* Li2FeF4 (space group P21/c): r2SCAN+U electron DOS effective mass 19 m_e, conduction band effective density of states N_c at 300 K 2e+21 cm^-3, spacing of the two lowest conduction bands in the spin channel of the CBM 0.13 eV, density of states effective mass of holes 28 m_e, effective density of states in the valence band at 300 K 3.7e+21 cm^-3, energy separation to the next valence band of the same spin 1.79 eV
* Tl2Au4S3 (space group #59): r²SCAN electron DOS effective mass 0.40 m_e, conduction band effective density of states N_c at 300 K 6.5e+18 cm^-3, energy separation to the next conduction band 0.11 eV, hole effective mass 0.40 m_e, density of states effective mass of holes 0.47 m_e, effective density of states in the valence band at 300 K 8e+18 cm^-3
* Co(OH)Cl (space group #186): r2SCAN+U+rVV10 electron DOS effective mass 16 m_e, conduction band effective density of states N_c at 300 K 1.6e+21 cm^-3, spacing of the two lowest conduction bands in the spin channel of the CBM 0.46 eV, hole effective mass 2.6 m_e, density of states effective mass of holes 5.5 m_e, effective density of states in the valence band at 300 K 3.2e+20 cm^-3
* Rb3Bi2NpSe6 (space group C2/m): r2SCAN+rVV10 electron DOS effective mass 1.0 m_e, conduction band effective density of states N_c at 300 K 2.5e+19 cm^-3, spacing of the two lowest conduction bands in the spin channel of the CBM 0.39 eV, density of states effective mass of holes 16 m_e, effective density of states in the valence band at 300 K 1.6e+21 cm^-3, energy separation to the next valence band of the same spin 0.11 eV